Calculated properties

tetragonal CoRh4Zn2Ge (cobalt rhodium zinc germanide) (space group P4/mmm) | r2SCAN | per-atom electron population of the occupied Ge(4s) states 1.4 | occupied Ge 4s band centre relative to EF -9.95 eV | per-atom electron population of the occupied Ge(4p) states 2.9 | occupied Ge 4p band centre relative to EF -4.81 eV
monoclinic Ti2V4Au3C3 (titanium vanadium gold carbide) (space group C2/c) | r2SCAN | per-atom electron population of the occupied Ti(3d) states 2.8 | occupied Ti 3d band centre relative to EF -2.67 eV | per-atom electron population of the occupied V(3d) states 3.9 | occupied V 3d band centre relative to EF -2.49 eV | per-atom electron population of the occupied Au(5d) states 9.6 | occupied Au 5d band centre relative to EF -4.95 eV
monoclinic Tl3LaPu2S6 (thallium lanthanum plutonium sulfide) (space group C2/m) | r²SCAN+rVV10 | per-atom electron population of the occupied Tl(6s) states 1.9 | VBM-referenced center of mass of the occupied Tl 6s partial DOS -4.74 eV | per-atom electron population of the occupied Tl(6p) states 0.9 | per-atom electron population of the occupied La(5d) states 1.7 | per-atom electron population of the occupied La(4f) states 0.2 | VBM-referenced center of mass of the occupied La 4f partial DOS -2.11 eV
orthorhombic intermetallic Fe3Rh3Ir2 (space group Pmmm) | r2SCAN | per-atom electron population of the occupied Fe(3d) states 6.5 | occupied Fe 3d band centre relative to EF -3.65 eV | per-atom electron population of the occupied Rh(4d) states 8.3 | occupied Rh 4d band centre relative to EF -2.97 eV | per-atom electron population of the occupied Ir(5d) states 8.0 | occupied Ir 5d band centre relative to EF -3.23 eV
rutile-type chromium dioxide | r²SCAN+U | per-atom electron population of the occupied Cr(3d) states 3.9 | occupied Cr 3d band centre relative to EF -3.40 eV | per-atom electron population of the occupied O(2p) states 4.8 | occupied O 2p band centre relative to EF -3.82 eV
hexagonal VNiP (vanadium nickel phosphide) (space group P-62m) | r2SCAN | per-atom electron population of the occupied V(3d) states 4.1 | occupied V 3d band centre relative to EF -2.25 eV | per-atom electron population of the occupied Ni(3d) states 8.8 | occupied Ni 3d band centre relative to EF -2.88 eV | per-atom electron population of the occupied P(3p) states 3.9 | occupied P 3p band centre relative to EF -5.56 eV
triclinic C2H4CuN8O2 (space group P-1) | r²SCAN+rVV10 | per-atom electron population of the occupied Cu(3d) states 9.2 | VBM-referenced center of mass of the occupied Cu 3d partial DOS -2.10 eV | per-atom electron population of the occupied C(2p) states 2.3 | VBM-referenced center of mass of the occupied C 2p partial DOS -6.05 eV | per-atom electron population of the occupied O(2p) states 5.1 | VBM-referenced center of mass of the occupied O 2p partial DOS -4.75 eV
orthorhombic Ba2MnAs2 (barium manganese arsenide) (space group Ibam) | r²SCAN+rVV10 | per-atom electron population of the occupied Ba(5p) states 6.0 | VBM-referenced center of mass of the occupied Ba 5p partial DOS -13.32 eV | per-atom electron population of the occupied Mn(3d) states 5.5 | VBM-referenced center of mass of the occupied Mn 3d partial DOS -2.75 eV | per-atom electron population of the occupied As(4s) states 1.8 | VBM-referenced center of mass of the occupied As 4s partial DOS -9.65 eV
hexagonal Al3AuNiPdZr3 (space group P-6) | r2SCAN | per-atom electron population of the occupied Au(5d) states 9.4 | occupied Au 5d band centre relative to EF -5.69 eV | per-atom electron population of the occupied Al(3p) states 2.5 | occupied Al 3p band centre relative to EF -3.02 eV
hexagonal ZrCo6As4 (zirconium cobalt arsenide) (space group P-6m2) | r2SCAN | per-atom electron population of the occupied Zr(4d) states 3.1 | occupied Zr 4d band centre relative to EF -3.39 eV | per-atom electron population of the occupied Co(3d) states 7.9 | occupied Co 3d band centre relative to EF -2.27 eV | per-atom electron population of the occupied As(4s) states 1.6 | occupied As 4s band centre relative to EF -12.83 eV
monoclinic C9H15CoNO7P2 (space group Cc) | r²SCAN+rVV10 | per-atom electron population of the occupied C(2p) states 3.0 | VBM-referenced center of mass of the occupied C 2p partial DOS -5.62 eV | per-atom electron population of the occupied P(3p) states 1.3 | VBM-referenced center of mass of the occupied P 3p partial DOS -6.94 eV | per-atom electron population of the occupied O(2p) states 5.0 | VBM-referenced center of mass of the occupied O 2p partial DOS -4.96 eV
monoclinic C8H4N4S2 (space group P21/c) | r²SCAN+rVV10 | per-atom electron population of the occupied C(2p) states 2.4 | VBM-referenced center of mass of the occupied C 2p partial DOS -6.05 eV | per-atom electron population of the occupied H(1s) states 0.6 | VBM-referenced center of mass of the occupied H 1s partial DOS -6.52 eV | per-atom electron population of the occupied N(2p) states 3.3 | VBM-referenced center of mass of the occupied N 2p partial DOS -4.33 eV
orthorhombic BaNbO6SrY (space group P222) | r2SCAN | per-atom electron population of the occupied Ba(5p) states 5.9 | VBM-referenced center of mass of the occupied Ba 5p partial DOS -10.55 eV | per-atom electron population of the occupied Y(4d) states 1.3 | VBM-referenced center of mass of the occupied Y 4d partial DOS -2.32 eV | per-atom electron population of the occupied Nb(4d) states 2.5 | VBM-referenced center of mass of the occupied Nb 4d partial DOS -3.23 eV
VPd6In (space group P4/mmm) | r2SCAN | per-atom electron population of the occupied V(3d) states 3.6 | occupied V 3d band centre relative to EF -1.94 eV | per-atom electron population of the occupied Pd(4d) states 9.3 | occupied Pd 4d band centre relative to EF -2.82 eV | per-atom electron population of the occupied In(5s) states 1.2 | occupied In 5s band centre relative to EF -5.78 eV
monoclinic intermetallic Sr2PtAu (space group P21/m) | r2SCAN | per-atom electron population of the occupied Pt(5d) states 9.5 | occupied Pt 5d band centre relative to EF -2.56 eV | per-atom electron population of the occupied Au(5d) states 9.8 | occupied Au 5d band centre relative to EF -4.82 eV
hexagonal intermetallic YNi3Ga2 (space group P6/mmm) | r2SCAN | per-atom electron population of the occupied Y(4d) states 2.1 | occupied Y 4d band centre relative to EF -3.01 eV | per-atom electron population of the occupied Ni(3d) states 8.9 | occupied Ni 3d band centre relative to EF -2.19 eV | per-atom electron population of the occupied Ga(4s) states 1.2 | occupied Ga 4s band centre relative to EF -7.38 eV
monoclinic Cl3Gd5O10Se2 (space group C2/m) | r2SCAN | per-atom electron population of the occupied Gd(5d) states 1.2 | VBM-referenced center of mass of the occupied Gd 5d partial DOS -2.53 eV | per-atom electron population of the occupied Gd(4f) states 7.1 | VBM-referenced center of mass of the occupied Gd 4f partial DOS -2.58 eV | per-atom electron population of the occupied Se(4p) states 2.1 | VBM-referenced center of mass of the occupied Se 4p partial DOS -5.37 eV
orthorhombic BaSrSi2 (barium strontium silicide) (space group Amm2) | r2SCAN | per-atom electron population of the occupied Ba(5p) states 6.0 | occupied Ba 5p band centre relative to EF -13.96 eV | per-atom electron population of the occupied Si(3p) states 3.6 | occupied Si 3p band centre relative to EF -2.42 eV
orthorhombic intermetallic Pd5PtSn2 (space group Pbam) | r2SCAN | per-atom electron population of the occupied Pd(4d) states 9.3 | occupied Pd 4d band centre relative to EF -2.71 eV | per-atom electron population of the occupied Pt(5d) states 9.1 | occupied Pt 5d band centre relative to EF -2.96 eV | per-atom electron population of the occupied Sn(5s) states 1.4 | occupied Sn 5s band centre relative to EF -7.48 eV
C10H10FN2O2V (space group C2/c) | r²SCAN+rVV10 | per-atom electron population of the occupied N(2p) states 3.6 | VBM-referenced center of mass of the occupied N 2p partial DOS -4.02 eV | per-atom electron population of the occupied H(1s) states 0.7 | VBM-referenced center of mass of the occupied H 1s partial DOS -5.23 eV | per-atom electron population of the occupied V(3d) states 3.0 | VBM-referenced center of mass of the occupied V 3d partial DOS -2.37 eV
tetragonal La2Pd2Pt4Si (lanthanum palladium platinum silicide) (space group I4/mmm) | r2SCAN | per-atom electron population of the occupied La(5d) states 2.0 | occupied La 5d band centre relative to EF -3.68 eV | per-atom electron population of the occupied La(4f) states 0.2 | occupied La 4f band centre relative to EF -2.98 eV | per-atom electron population of the occupied Pd(4d) states 9.3 | occupied Pd 4d band centre relative to EF -3.36 eV
monoclinic hafnium pyroarsenate (space group P21/c) | r2SCAN | per-atom electron population of the occupied O(2p) states 5.0 | VBM-referenced center of mass of the occupied O 2p partial DOS -2.05 eV
orthorhombic SrCaPdSi3 (strontium calcium palladium silicide) (space group Fmmm) | r2SCAN | per-atom electron population of the occupied Pd(4d) states 9.4 | occupied Pd 4d band centre relative to EF -3.31 eV | per-atom electron population of the occupied Si(3p) states 3.3 | occupied Si 3p band centre relative to EF -2.69 eV
orthorhombic NbMo2Si6 (niobium molybdenum silicide) (space group C222) | r2SCAN | per-atom electron population of the occupied Nb(4d) states 4.8 | occupied Nb 4d band centre relative to EF -3.09 eV | per-atom electron population of the occupied Mo(4d) states 5.7 | occupied Mo 4d band centre relative to EF -3.16 eV | per-atom electron population of the occupied Si(3p) states 2.6 | occupied Si 3p band centre relative to EF -4.83 eV
CaPd2InGa (space group P4/nmm) | r2SCAN | per-atom electron population of the occupied Ga(4s) states 1.3 | occupied Ga 4s band centre relative to EF -6.67 eV | per-atom electron population of the occupied Ga(4p) states 2.4 | occupied Ga 4p band centre relative to EF -2.80 eV
PdCu5Si2 (space group Immm) | r2SCAN | per-atom electron population of the occupied Pd(4d) states 9.3 | occupied Pd 4d band centre relative to EF -3.62 eV | per-atom electron population of the occupied Cu(3d) states 9.7 | occupied Cu 3d band centre relative to EF -3.54 eV | per-atom electron population of the occupied Si(3p) states 3.2 | occupied Si 3p band centre relative to EF -4.79 eV
hexagonal BaBi2S4 (barium bismuth sulfide) (space group P-6) | r²SCAN+rVV10 | per-atom electron population of the occupied Ba(5p) states 6.0 | VBM-referenced center of mass of the occupied Ba 5p partial DOS -12.17 eV | per-atom electron population of the occupied Bi(6s) states 2.0 | VBM-referenced center of mass of the occupied Bi 6s partial DOS -9.86 eV | per-atom electron population of the occupied Bi(6p) states 2.2 | per-atom electron population of the occupied S(3p) states 4.9
NaTlIn2I8 (space group I-4m2) | r²SCAN+rVV10 | per-atom electron population of the occupied Tl(6s) states 2.0 | VBM-referenced center of mass of the occupied Tl 6s partial DOS -3.65 eV | per-atom electron population of the occupied Tl(6p) states 1.0 | per-atom electron population of the occupied In(5s) states 1.0 | VBM-referenced center of mass of the occupied In 5s partial DOS -5.73 eV | per-atom electron population of the occupied In(5p) states 1.6
rhombohedral Cs3RbK4Cl8 (cesium rubidium potassium chloride) (space group R-3m) | r²SCAN+rVV10 | per-atom electron population of the occupied Cl(3p) states 5.8 | VBM-referenced center of mass of the occupied Cl 3p partial DOS -0.38 eV
rhombohedral intermetallic Au6Zn8In (space group R-3) | r2SCAN | per-atom electron population of the occupied Au(5d) states 9.8 | occupied Au 5d band centre relative to EF -5.11 eV | per-atom electron population of the occupied Zn(3d) states 10 | occupied Zn 3d band centre relative to EF -7.46 eV | per-atom electron population of the occupied In(5s) states 1.5 | occupied In 5s band centre relative to EF -6.01 eV
monoclinic Au4Sb2Te3 (space group C2/m) | r²SCAN+rVV10 | per-atom electron population of the occupied Te(5s) states 1.9 | occupied Te 5s band centre relative to EF -11.65 eV | per-atom electron population of the occupied Te(5p) states 4.3 | occupied Te 5p band centre relative to EF -3.49 eV
orthorhombic Sc5Ga2Te2 (scandium gallium telluride) (space group Cmce) | r2SCAN | per-atom electron population of the occupied Te(5s) states 1.7 | occupied Te 5s band centre relative to EF -12.64 eV | per-atom electron population of the occupied Te(5p) states 4.6 | occupied Te 5p band centre relative to EF -4.33 eV